Computed values

Within r²SCAN, CaRh2Ga2B in P4/mmm is found to have a principal EFG component V_zz at the Ca site of -0.99 ×10²¹ V/m², a Ca-site field-gradient asymmetry parameter of 0.00, a magnitude of C_Q(Ca) of 0.977 MHz, a max. NQR freq. (Ca) of 0.209 MHz, a principal EFG component V_zz at the Rh site of 5.77 ×10²¹ V/m² and a Rh-site field-gradient asymmetry parameter of 0.15.